Calculated properties

| compound | symmetry | theory | result |
|---|---|---|---|
| HfCuSi2 | P4/nmm, No. 129 | DFT-r2SCAN | square root of the mean-square Fermi velocity 0.60 ×10⁶ m/s; ħω_ln 23 meV; λ-weighted rms phonon frequency √⟨ω²⟩ 28 meV; Eliashberg function moment 2∫ω α²F(ω) dω 300 meV²; median phonon energy weighted by α²F(ω)/ω 23 meV; energy of the highest-frequency phonon mode 47 meV |
| DyNiGe | Pnma, No. 62 | DFT-r2SCAN | square root of the mean-square Fermi velocity 0.39 ×10⁶ m/s; ħω_ln 14 meV; λ-weighted rms phonon frequency √⟨ω²⟩ 16 meV; Eliashberg function moment 2∫ω α²F(ω) dω 110 meV²; median phonon energy weighted by α²F(ω)/ω 13 meV; energy of the highest-frequency phonon mode 29 meV |
| anti-rutile Ti2N | - | DFT-r2SCAN | square root of the mean-square Fermi velocity 0.40 ×10⁶ m/s; ħω_ln 34 meV; λ-weighted rms phonon frequency √⟨ω²⟩ 41 meV; Eliashberg function moment 2∫ω α²F(ω) dω 610 meV²; median phonon energy weighted by α²F(ω)/ω 32 meV; energy of the highest-frequency phonon mode 80 meV |
| SmRhZn | Pnma | DFT-r2SCAN | square root of the mean-square Fermi velocity 0.49 ×10⁶ m/s; ħω_ln 11 meV; λ-weighted rms phonon frequency √⟨ω²⟩ 13 meV; Eliashberg function moment 2∫ω α²F(ω) dω 67 meV²; median phonon energy weighted by α²F(ω)/ω 12 meV; energy of the highest-frequency phonon mode 23 meV |
| Ca3Rh2Ga3 | Pnma, No. 62 | DFT-PBEsol | square root of the mean-square Fermi velocity 0.24 ×10⁶ m/s; ħω_ln 10 meV; λ-weighted rms phonon frequency √⟨ω²⟩ 14 meV; Eliashberg function moment 2∫ω α²F(ω) dω 81 meV²; median phonon energy weighted by α²F(ω)/ω 11 meV; energy of the highest-frequency phonon mode 30 meV |
| Zr3AlN | Cmcm, No. 63 | DFT-r2SCAN | square root of the mean-square Fermi velocity 0.42 ×10⁶ m/s; ħω_ln 23 meV; λ-weighted rms phonon frequency √⟨ω²⟩ 28 meV; Eliashberg function moment 2∫ω α²F(ω) dω 300 meV²; median phonon energy weighted by α²F(ω)/ω 21 meV; energy of the highest-frequency phonon mode 63 meV |
| Ba3Al2Sn2 | Immm, No. 71 | PBEsol + spin-orbit coupling | square root of the mean-square Fermi velocity 0.37 ×10⁶ m/s; DOS at EF summed over both spin channels 0.42 per eV per atom; λe-ph 0.32; electron–phonon transport coupling constant λtr 0.33; phonon energy at which the cumulative transport electron-phonon coupling reaches half its total 11 meV; energy below which phonons contribute half of the electrical resistivity at 77 K 9.8 meV |